{"formula": "ZrTi2SrO6", "sg": "P4/mmm, no. 123", "xc": "r²SCAN", "cell volume V (10 atoms) [Å³]": 115.7, "volume per atom [Å³]": 11.57}
{"formula": "V2SiO5", "sg": "P-1", "xc": "HSE06", "cell volume V (32 atoms) [Å³]": 332.2}
{"formula": "CsCrI3", "sg": "C2/c", "xc": "PBE", "cell volume V [Å³]": 846.6, "number of formula units Z": 4}
{"formula": "PtHfSe4", "sg": "C2/m, no. 12", "xc": "r2SCAN+D3(BJ)", "cell volume V [Å³]": 284.1, "number of formula units Z": 2, "volume per atom [Å³]": 23.67}
{"formula": "Rh7Ni6", "sg": "R-3m, no. 166", "xc": "r²SCAN", "cell volume V (hexagonal axes) [Å³]": 537.8, "number of formula units Z": 3}
{"formula": "CdSrSbP", "sg": "P4/nmm, no. 129", "xc": "r2SCAN+rVV10", "cell volume V [Å³]": 208.2, "number of formula units Z": 2, "volume per atom [Å³]": 26.03}
{"formula": "Ge2TeSe", "sg": "P4/mmm", "xc": "rev-vdW-DF2", "cell volume V [Å³]": 98.93, "number of atoms in the cell": 4}
{"formula": "PbAu2PtLa4", "sg": "Cm, no. 8", "xc": "r²SCAN", "cell volume V (Z = 4) [Å³]": 918.4, "volume per atom [Å³]": 28.70}